First-principles data

Formula & Symmetry & Case & Functional & Remark & Result \\
\hline
Rb3Ba2PaS6 & C2/m, monoclinic & - & r²SCAN+rVV10 & - & field gradient Vzz (Ba) 8.15 ×10²¹ V/m²; field gradient's asymmetry (Ba) 0.04; quadrupole coupling size (Ba) 46.5 MHz; highest NQR line (Ba) 23.3 MHz; field gradient Vzz (Pa) 3.56 ×10²¹ V/m²; field gradient's asymmetry (Pa) 0.37 \\
kyawthuite (BiSbO4) & - & - & DFT-r2SCAN & - & quadrupole coupling size (Sb) 103 MHz; highest NQR line (Sb) 28.9 MHz \\
Sr3Mn2WO9 & P-3m1, trigonal & - & DFT-HSE06 & - & sizes of the largest moments within atomic spheres (Mn) 3.49 μB \\
CsNaB2Br8 & P-3 & - & r²SCAN+rVV10 & - & energy above hull 5 meV/atom; cohesive energy 3.24 eV/atom; density 3.92 g/cm³ \\
Nb8Ge & Fmmm & - & DFT-r2SCAN & - & superconducting gap 1.0 meV; gap spread 35 %; London penetration depth 75 nm; coherence length 38 nm; Sommerfeld coefficient with phonon enhancement 30 mJ/(K² mol of formula units); states of both spins at Fermi level 0.76 per eV per atom \\
TiF3Cl & Pm-3m, cubic & - & LAK & - & volume 12.6 Å³/atom \\
SnGeSi & C2/m & -1.6% biaxial strain in the (100) plane & PET-OMAD-S (machine-learned potential) & - & lowest optical phonon at the zone centre (negative if imaginary) 49.37 cm⁻¹ \\
Au(111) in contact with Ti-terminated CaTiO3(010) & - & - & r²SCAN+rVV10 with HSE06 band edges & - & electron barrier 0.895 eV \\
ZrTaSiGe & Pmmm, orthorhombic & - & MACE-MPA-0 (machine-learned potential) & without LO-TO splitting & highest zone-center phonon frequency 280 cm-1 \\
LaBrCl2 & P21/m, monoclinic & - & r²SCAN+rVV10 & - & mean electron effective mass 39.00 m_e \\
ZrSiO4 & I41/amd & F on O's site next to N on O's site & DFT-HSE06 & F_O–N_O(+5) may not be converged; the host may rearrange around F_O–N_O(+5); N_O(+5) can rearrange into a lower defect; N_O(+5) may not be converged; the host may rearrange around N_O(+5) & binding energy (positive if they attract) (Fermi level at the valence band's top) -1.54 eV \\
Sn4S3Se2Te3 & P3m1 & neutral S-on-Sn antisite (site 1 of 4), 36-atom cell & r²SCAN+D3(BJ) & - & mean outward shift of the defect site's first shell of neighbours 0.055 Å; largest shift of a host atom 0.270 Å \\